First-principles data

Calculations on AuInSn2 (space group No. 123) with PBEsol yield a lowest optical phonon at the zone centre (negative if imaginary) of 42.22 cm⁻¹, a mean linear thermal expansion coefficient at 300 K of 25.07 10⁻⁶/K, a mean Grüneisen parameter at 300 K of 2.444, a heat capacity at constant pressure at 300 K of 105.40 J/(mol K) and an entropy at 298.15 K of 226.12 J/(mol K). With PET-OMAD-S (machine-learned potential), we obtain for Y2AgSn (space group Fm-3m) a lowest optical phonon at the zone centre (negative if imaginary) of 76.85 cm⁻¹, a mean linear thermal expansion coefficient at 300 K of 15.56 10⁻⁶/K, a mean Grüneisen parameter at 300 K of 1.882, a heat capacity at constant pressure at 300 K of 99.92 J/(mol K) and an entropy at 298.15 K of 181.28 J/(mol K).